First-principles data

According to r2SCAN+rVV10, Li1 Nd1 Pb2 S4 in Cmmm, orthorhombic has a unit cell volume of 394.1 Å³ and a number of formula units Z of 2.
According to DFT-PBE, Pb1 Sb1 in Fm-3m, cubic has a unit cell volume (8 atoms) of 259.7 Å³.
According to DFT-r2SCAN, As3 Cu11 in Amm2, orthorhombic has a unit cell volume of 352.2 Å³, a number of atoms in the cell of 28 and a volume per atom of 12.58 Å³.
At the DFT-PBEsol level, C40 niobium disilicide shows a unit cell volume (9 atoms) of 129.5 Å³.
At the DFT-r2SCAN level, S4 Sc3 Y1 in Cmmm, orthorhombic shows a unit cell volume of 297.0 Å³ and a number of atoms in the cell of 16.
According to rev-vdW-DF2, ordered GeSe0.5S0.5 in Pmc2_1, orthorhombic has a unit cell volume (8 atoms) of 178.4 Å³.
At the DFT-PBEsol level, Ba3MgNb2O9 in P-3m1 shows a unit cell volume (Z = 1) of 203.2 Å³.
At the DFT-PBE level, TaWMoAs3 in Pm shows a unit cell volume (6 atoms) of 101.3 Å³.
At the DFT-r2SCAN level, Nd1 Pd1 Sn1 in P-62m, hexagonal shows a unit cell volume of 207.5 Å³ and a number of formula units Z of 3.
According to DFT-PBEsol, Cd5ZnP2BiAs in Amm2 has a unit cell volume of 492.3 Å³, a number of atoms in the cell of 20 and a volume per atom of 24.62 Å³.
At the DFT-r2SCAN level, O1 Sc3 Zn1 in Pm-3m, cubic shows a unit cell volume of 82.07 Å³ and a number of atoms in the cell of 5.
At the DFT-r2SCAN level, K2Na3I5 in I4/mmm shows a unit cell volume (20 atoms) of 768.1 Å³.
At the DFT-r2SCAN level, In2 P1 Pd6 in P-62m, hexagonal shows a unit cell volume of 144.0 Å³ and a number of formula units Z of 1.
At the DFT (LDA) level, bcc elemental tantalum shows a unit cell volume (2 atoms) of 34.36 Å³.
At the PET-OMat-S (machine-learned potential) level, Ba1 Ge1 Li2 S4 in I-42m, tetragonal shows a unit cell volume (16 atoms) of 368.6 Å³.
According to PET-OMat-S+D3(BJ) (machine-learned potential), Ag2 Hg1 S3 Si1 Te1 in Cm, monoclinic has a unit cell volume of 377.7 Å³ and a number of atoms in the cell of 16.
At the DFT-PBE level, WNi4 in I4/m shows a unit cell volume (10 atoms) of 117.3 Å³ and a volume per atom of 11.73 Å³.
At the PET-OMat-S (machine-learned potential) level, half-Heusler ZrPtPb shows a unit cell volume (12 atoms) of 274.6 Å³.
According to r2SCAN+rVV10, La4 Sn1 in I4/m, tetragonal has a unit cell volume of 323.4 Å³ and a number of formula units Z of 2.
According to r2SCAN+rVV10, Cd30 Hg4 Te1 in P3, trigonal has a unit cell volume of 790.6 Å³, a number of formula units Z of 1 and a volume per atom of 22.59 Å³.
At the DFT-PBEsol level, Cr1 Fe3 in P4/mmm, tetragonal shows a unit cell volume (4 atoms) of 43.73 Å³.
At the DFT-r2SCAN level, Co3 Ni3 Pt1 in P6_3/m, hexagonal shows a unit cell volume of 160.0 Å³ and a number of formula units Z of 2.
According to DFT-PBEsol, Hf5 O2 Ti1 Zr2 in I4/mmm, tetragonal has a unit cell volume of 345.4 Å³ and a number of atoms in the cell of 20.
According to DFT-r2SCAN, Li2 Mn1 N2 in P-3m1, trigonal has a unit cell volume (Z = 1) of 41.15 Å³ and a volume per atom of 8.230 Å³.